Calculated properties

crystal, space group, case, functional, remark, result
C13H11Cl2N, P-1, -, r2SCAN+rVV10, -, ΔE_hull 199 meV per atom; atomization energy per atom 5.02 eV per atom; D_calc 1.57 g/cc
zinc-blende ZnSe, -, "As_i diffusion, q=-1", DFT-r2SCAN, "In r2SCAN, at the highest saddle, a mostly filled level lies 0.18 eV above the host's conduction edge, so with that method's gap the defect may not hold this charge there", 3D migration energy barrier E_m 0.76 eV
Sn5TeS4, C2/m, electrons, r2SCAN + spin-orbit coupling, "The undoped crystal's own electrons and holes change the coefficient by 10 μV/K or more up to 10¹⁹ per cm³ at 300 K, up to 10²⁰ at 600 K and up to 10²⁰ at 900 K, and the second set's often at heavier doping and lower temperature too. Those values, of which some even have their sign reversed, hang on the gap, and on giving electrons and holes the same relaxation time. r2SCAN can close a real gap. HSE06 gives these bands no gap", thermopower at 900 K for a doping level of 1e+20 cm⁻³ -148 uV/K; thermopower at 900 K for a doping level of 1e+21 cm⁻³ -83 uV/K
Ag2 Al1 Pd2, I4/mmm, -, r2SCAN+SOC, -, calculated band gap 0.0 eV
RbAsO2, Pbcm, electrons, HSE06 + spin-orbit coupling, -, thermopower at 300 K for a doping level of 1e+18 cm⁻³ -726 uV/K; thermopower at 300 K for a doping level of 1e+19 cm⁻³ -528 uV/K; thermopower at 300 K for a doping level of 1e+20 cm⁻³ -330 uV/K; thermopower at 300 K for a doping level of 1e+21 cm⁻³ -137 uV/K
La1 Sn2 Y1, Amm2, -, DFT (LDA), -, formation energy per atom -0.8 eV per atom
Au2 Ga3 Mg3, Cmcm, -, DFT-r2SCAN, -, shear modulus of elasticity 20.0 GPa; Young modulus 55.2 GPa; Poisson ratio 0.38; D_calc 7.50 g/cc; bulk modulus 74.4 GPa; A_U 1.1
AlHf2O3, P-1, -, DFT-r2SCAN, -, formation energy per atom -2.9 eV per atom
Cl1 F5 Pb2, I4mm, -, HISS, -, calculated band gap 3.8 eV
H3 O3 P1, Pna2_1, -, r2SCAN+rVV10, -, ΔE_hull 6 meV per atom; atomization energy per atom 4.13 eV per atom; D_calc 1.96 g/cc
Cl1 Mo1 O4 Sm1, C2/m, -, DFT-r2SCAN, -, main component V_zz of the EFG tensor at Mo 7.83 ×10²¹ V/m²; (V_xx − V_yy)/V_zz at the Mo site 0.16; Mo quadrupolar coupling magnitude 4.17 MHz; highest zero-field quadrupole resonance frequency of the Mo nuclei 1.24 MHz; main component V_zz of the EFG tensor at Cl 3.48 ×10²¹ V/m²; (V_xx − V_yy)/V_zz at the Cl site 0.43
Nb3B4(001) on FeP2(010), -, -, r2SCAN+rVV10, this method failed a lab check: work of separation, work of separation per unit area 3.52 J/m²
La8SnSb3Te4, R-3m, -, r2SCAN+rVV10, -, N(E_F) including spin-orbit coupling 0.42 per eV per atom
B2 Cs1 Nb1 O6, Pmn2_1, -, DFT-r2SCAN, -, elastic constant C44 7.1 GPa; elastic constant C55 86.8 GPa; elastic constant C66 10.0 GPa
Rh5 Ti1 Zn4, P4/mmm, -, DFT-r2SCAN, -, Ti 3d orbital occupancy per atom 2.7; occupied Ti 3d band center relative to the Fermi level -2.96 eV; Rh 4d orbital occupancy per atom 8.6; occupied Rh 4d band center relative to the Fermi level -2.36 eV; Zn 3d orbital occupancy per atom 10; occupied Zn 3d band center relative to the Fermi level -6.83 eV
F2 O1 Sb2 Sr2 Ti2, I4/mmm, -, DFT-r2SCAN, -, energy liberated by reaction with solid Al 0.34 eV per Al atom; first-step mass gain due to Al uptake 19.0 %
2H-CuScO2, P63/mmc, -, DFT-r2SCAN, -, mean CLTE (1000 K) 5.8 10⁻⁶/K; mean CLTE (1300 K) 5.9 10⁻⁶/K
Br1 Ca4 I1 N2, R-3m, -, PET-MAD-S 1.6 (machine-learned potential), -, average volume per atom 22 Å3/atom
Mg3NF3(100)/CaIn2P2(10-10) interface, -, -, r2SCAN+rVV10 with HSE06 band edges, -, valence band offset ΔE_v (positive if lower in CaIn2P2) -4.13 eV; conduction band offset ΔE_c (positive if lower in CaIn2P2) 0.22 eV
Cr1 Ni2 Te3, P2_1/m, -, r2SCAN+rVV10, -, shortest Ni–Te bond length 2.48 Å; shortest Cr–Te bond length 2.65 Å
Cr1 O8 P2 Sb1, P2_1/m, -, r2SCAN+U and HSE06, -, highest LO frequency of the IR-active modes 1315 cm^-1
Al3 Ca2 Zn1, Cm, -, DFT-r2SCAN, -, reflectivity at 450 nm 60 %; reflectivity at 550 nm 60 %; reflectivity at 633 nm 59 %; reflectivity at 650 nm 58 %
Pt1 S1 Se7 Sn3, Cm, -, r2SCAN+rVV10, -, direction-averaged hole mass m_h (harmonic mean) 0.600 m0; VRH shear modulus G 21.83 GPa; isotropic Young's modulus in the Voigt–Reuss–Hill (VRH) scheme 54.39 GPa; Voigt-Reuss-Hill Poisson ratio ν_VRH 0.245
cristobalite-type BAsO4, I-4, Fe on As's site, r2SCAN with HSE06 band edges, further charges may be stable, double donor level (+/2+) above E_v 0.20 eV; double donor level (+/2+) below E_c 6.66 eV; donor level (0/+) above E_v 2.08 eV; donor ionization energy (0/+) 4.78 eV; acceptor ionization energy (-/0) 3.18 eV; acceptor level (-/0) below E_c 3.68 eV
Cd1 S2 Se1 Zn2, C222, +1.5% biaxial strain in the (001) plane, DFT-PBEsol, -, softest optical mode frequency at q = 0 (negative if unstable) 31.46 cm^-1
Co1 F4 Na2, Pbam, -, r2SCAN+U, -, ΔE_hull 0.0 meV per atom; D_calc 3.57 g/cc
MgBeS2, P-4m2, -, DFT-r2SCAN, -, shortest Be–S bond length 2.17 Å; shortest Mg–S bond length 2.41 Å
F4 In1 Sc1, C2/c, "point defect Vac_F, site 8f at 0.11 0.1 0.94", DD-RSH-CAM, further charges may be stable, donor level (0/+) above E_v 2.70 eV; donor ionization energy (0/+) 2.07 eV; acceptor ionization energy (-/0) 3.24 eV; acceptor level (-/0) below E_c 1.53 eV
monoclinic copper(II) fluoride, -, -, DFT-r2SCAN, -, net magnetization 0.0 μB per atom
(10-10) Ho1 Sn6 V6 surface, P6/mmm, "top layer 2 Sn, then 4 V", DFT-r2SCAN, -, electron work function 4.3 eV
Rb4K8SbAsBi2, Imm2, -, DFT-HSE06, -, formation energy per atom -0.4 eV per atom
B1 Be1 Mo1, P6_3/mmc, -, DFT-r2SCAN, -, net magnetization 0.0 μB per atom